formula	symmetry	system	theory	result	lab value
Y3Sc2Ge3	P63/mcm	-	r²SCAN, harmonic	ratio of upper to lower edge energy of the lowest-energy phonon gap with the r2SCAN meta-GGA (taken as 1 if gapless) 1; E$_{ZPE}$ (r2SCAN) 28.1 meV atom⁻¹; vibrational entropy S$_{vib}$ at 298 K (r2SCAN) 277.6 J/(mol K)	-
potassium scandium telluride (K$_3$ScTe$_3$)	C2/m	-	r²SCAN+rVV10, harmonic	ratio of upper to lower edge energy of the lowest-energy phonon gap with the r2SCAN meta-GGA (taken as 1 if gapless) 1.15; E$_{ZPE}$ (r2SCAN) 19.7 meV atom⁻¹; vibrational entropy S$_{vib}$ at 298 K (r2SCAN) 331.1 J/(mol K)	-
BiF$_3$OPb	P4/nmm	-	r²SCAN, harmonic	ratio of upper to lower edge energy of the lowest-energy phonon gap with the r2SCAN meta-GGA (taken as 1 if gapless) 1; E$_{ZPE}$ (r2SCAN) 33.4 meV atom⁻¹; vibrational entropy S$_{vib}$ at 298 K (r2SCAN) 207.6 J/(mol K)	-
zirconium niobium silicide (ZrNbSi)	I4/mmm	-	r²SCAN, harmonic	ratio of upper to lower edge energy of the lowest-energy phonon gap with the r2SCAN meta-GGA (taken as 1 if gapless) 1.06; E$_{ZPE}$ (r2SCAN) 42.3 meV atom⁻¹; vibrational entropy S$_{vib}$ at 298 K (r2SCAN) 77.7 J/(mol K)	-
Cs2Ca5ClF11	Cmmm	-	r²SCAN, harmonic	ratio of upper to lower edge energy of the lowest-energy phonon gap with the r2SCAN meta-GGA (taken as 1 if gapless) 1; E$_{ZPE}$ (r2SCAN) 41.0 meV atom⁻¹; vibrational entropy S$_{vib}$ at 298 K (r2SCAN) 534 J/(mol K)	-
zirconium molybdenum nitride (ZrMoN)	P4/nmm	-	r²SCAN, harmonic	ratio of upper to lower edge energy of the lowest-energy phonon gap with the r2SCAN meta-GGA (taken as 1 if gapless) 1.4; E$_{ZPE}$ (r2SCAN) 55.3 meV atom⁻¹; vibrational entropy S$_{vib}$ at 298 K (r2SCAN) 64.8 J/(mol K)	-
intermetallic LaNiZn	C2/m	-	r²SCAN, harmonic	ratio of upper to lower edge energy of the lowest-energy phonon gap with the r2SCAN meta-GGA (taken as 1 if gapless) 1.07; E$_{ZPE}$ (r2SCAN) 22.1 meV atom⁻¹; vibrational entropy S$_{vib}$ at 298 K (r2SCAN) 125.4 J/(mol K)	-
hafnium tin oxide (HfSnO$_4$)	Cmmm	-	r²SCAN, harmonic	ratio of upper to lower edge energy of the lowest-energy phonon gap with the r2SCAN meta-GGA (taken as 1 if gapless) 1; E$_{ZPE}$ (r2SCAN) 68.1 meV atom⁻¹; vibrational entropy S$_{vib}$ at 298 K (r2SCAN) 113.4 J/(mol K)	-
niobium selenide (Nb$_2$Se)	C2/m	-	r²SCAN, harmonic	ratio of upper to lower edge energy of the lowest-energy phonon gap with the r2SCAN meta-GGA (taken as 1 if gapless) 1; E$_{ZPE}$ (r2SCAN) 31.9 meV atom⁻¹; vibrational entropy S$_{vib}$ at 298 K (r2SCAN) 95.4 J/(mol K)	-
platinum silicide (PtSi)	P2$_1$2$_1$2$_1$	-	r²SCAN, harmonic	ratio of upper to lower edge energy of the lowest-energy phonon gap with the r2SCAN meta-GGA (taken as 1 if gapless) 1.45; E$_{ZPE}$ (r2SCAN) 38.8 meV atom⁻¹; vibrational entropy S$_{vib}$ at 298 K (r2SCAN) 61.6 J/(mol K)	-
lithium barium iodide (Li$_2$BaI$_4$)	Cccm	-	r²SCAN, harmonic	ratio of upper to lower edge energy of the lowest-energy phonon gap with the r2SCAN meta-GGA (taken as 1 if gapless) 1.95; E$_{ZPE}$ (r2SCAN) 22.2 meV atom⁻¹; vibrational entropy S$_{vib}$ at 298 K (r2SCAN) 329.0 J/(mol K)	-
Sc3AlB	Pm-3m	-	r²SCAN, harmonic	ratio of upper to lower edge energy of the lowest-energy phonon gap with the r2SCAN meta-GGA (taken as 1 if gapless) 1.07; E$_{ZPE}$ (r2SCAN) 43.6 meV atom⁻¹; vibrational entropy S$_{vib}$ at 298 K (r2SCAN) 137.5 J/(mol K)	-
Pr2B4O8ICl	P1	-	r²SCAN+rVV10, harmonic	ratio of upper to lower edge energy of the lowest-energy phonon gap with the r2SCAN meta-GGA (taken as 1 if gapless) 1.07; E$_{ZPE}$ (r2SCAN) 97.6 meV atom⁻¹; vibrational entropy S$_{vib}$ at 298 K (r2SCAN) 307 J/(mol K)	-
intermetallic KMgBi	P4/nmm	-	r²SCAN, harmonic	ratio of upper to lower edge energy of the lowest-energy phonon gap with the r2SCAN meta-GGA (taken as 1 if gapless) 1.38; E$_{ZPE}$ (r2SCAN) 22.6 meV atom⁻¹; vibrational entropy S$_{vib}$ at 298 K (r2SCAN) 127.5 J/(mol K)	-
cristobalite-like boron phosphate (BPO4)	-	element: B	r²SCAN, harmonic	ratio of upper to lower edge energy of the lowest-energy phonon gap with the r2SCAN meta-GGA (taken as 1 if gapless) 1.01; E$_{ZPE}$ (r2SCAN) 120.9 meV atom⁻¹; vibrational entropy S$_{vib}$ at 298 K (r2SCAN) 60.6 J/(mol K); B phonon band center from r2SCAN 842 1/cm; average force constant of the B atoms from the r2SCAN meta-GGA 498 N/m; one-dimensional root-mean-square displacement of boron at 0 K from r2SCAN 0.0501 Å	-
AlBCu$_2$S$_4$	I$\bar{4}$	-	r²SCAN, harmonic	ratio of upper to lower edge energy of the lowest-energy phonon gap with the r2SCAN meta-GGA (taken as 1 if gapless) 1.18; E$_{ZPE}$ (r2SCAN) 55.0 meV atom⁻¹; vibrational entropy S$_{vib}$ at 298 K (r2SCAN) 188.0 J/(mol K)	-
TiBeSi	P63/mmc	-	r²SCAN, harmonic	ratio of upper to lower edge energy of the lowest-energy phonon gap with the r2SCAN meta-GGA (taken as 1 if gapless) 1.58; E$_{ZPE}$ (r2SCAN) 69.5 meV atom⁻¹; vibrational entropy S$_{vib}$ at 298 K (r2SCAN) 50.7 J/(mol K)	-
B$_{15}$BiCu$_{16}$Se$_{32}$	I$\bar{4}$	-	r²SCAN, harmonic	ratio of upper to lower edge energy of the lowest-energy phonon gap with the r2SCAN meta-GGA (taken as 1 if gapless) 1.03; E$_{ZPE}$ (r2SCAN) 45.4 meV atom⁻¹; vibrational entropy S$_{vib}$ at 298 K (r2SCAN) 1850 J/(mol K)	-
Al$_3$BC	P6$_3$cm	-	r²SCAN, harmonic	ratio of upper to lower edge energy of the lowest-energy phonon gap with the r2SCAN meta-GGA (taken as 1 if gapless) 1.02; E$_{ZPE}$ (r2SCAN) 83.4 meV atom⁻¹; vibrational entropy S$_{vib}$ at 298 K (r2SCAN) 65.0 J/(mol K)	-
Sr3Al2O6	I4/mmm	-	r²SCAN, harmonic	ratio of upper to lower edge energy of the lowest-energy phonon gap with the r2SCAN meta-GGA (taken as 1 if gapless) 1; E$_{ZPE}$ (r2SCAN) 64.2 meV atom⁻¹; vibrational entropy S$_{vib}$ at 298 K (r2SCAN) 211 J/(mol K)	Sr3Al2O6 (Pa-3): standard entropy 255.38 J/(mol K) (298 K)
Ag$_2$BeSiTe$_4$	I$\bar{4}$	-	r²SCAN+rVV10, harmonic	ratio of upper to lower edge energy of the lowest-energy phonon gap with the r2SCAN meta-GGA (taken as 1 if gapless) 2.13; E$_{ZPE}$ (r2SCAN) 31.2 meV atom⁻¹; vibrational entropy S$_{vib}$ at 298 K (r2SCAN) 315.2 J/(mol K)	-
Al$_4$GeSb$_2$Te	I$\bar{4}$2m	-	r²SCAN+rVV10, harmonic	ratio of upper to lower edge energy of the lowest-energy phonon gap with the r2SCAN meta-GGA (taken as 1 if gapless) 1.44; E$_{ZPE}$ (r2SCAN) 37.5 meV atom⁻¹; vibrational entropy S$_{vib}$ at 298 K (r2SCAN) 255.2 J/(mol K)	-
C54 titanium disilicide (TiSi2)	-	-	r²SCAN, harmonic	ratio of upper to lower edge energy of the lowest-energy phonon gap with the r2SCAN meta-GGA (taken as 1 if gapless) 1; E$_{ZPE}$ (r2SCAN) 52.3 meV atom⁻¹; vibrational entropy S$_{vib}$ at 298 K (r2SCAN) 61.2 J/(mol K)	standard entropy 61.1 J/(mol K) (orthorhombic, 298 K)
ordered GaAs$_{0.75}$P$_{0.25}$	P$\bar{4}$3m	-	r²SCAN+rVV10, harmonic	ratio of upper to lower edge energy of the lowest-energy phonon gap with the r2SCAN meta-GGA (taken as 1 if gapless) 1.22; E$_{ZPE}$ (r2SCAN) 37.2 meV atom⁻¹; vibrational entropy S$_{vib}$ at 298 K (r2SCAN) 60.8 J/(mol K)	-
lead titanate (PbTiO3)	R$\bar{3}$	-	r²SCAN+rVV10, harmonic	ratio of upper to lower edge energy of the lowest-energy phonon gap with the r2SCAN meta-GGA (taken as 1 if gapless) 1; E$_{ZPE}$ (r2SCAN) 60.4 meV atom⁻¹; vibrational entropy S$_{vib}$ at 298 K (r2SCAN) 116.5 J/(mol K)	PbTiO3 (P4mm): standard entropy 112 J/(mol K) (298 K)
hafnium tin oxide (Hf$_3$SnO$_8$)	P2	-	r²SCAN, harmonic	ratio of upper to lower edge energy of the lowest-energy phonon gap with the r2SCAN meta-GGA (taken as 1 if gapless) 1; E$_{ZPE}$ (r2SCAN) 67.2 meV atom⁻¹; vibrational entropy S$_{vib}$ at 298 K (r2SCAN) 233 J/(mol K)	-
SrIr3Ge2	P6/mmm	-	r²SCAN, harmonic	ratio of upper to lower edge energy of the lowest-energy phonon gap with the r2SCAN meta-GGA (taken as 1 if gapless) 1.19; E$_{ZPE}$ (r2SCAN) 26.0 meV atom⁻¹; vibrational entropy S$_{vib}$ at 298 K (r2SCAN) 229.8 J/(mol K)	-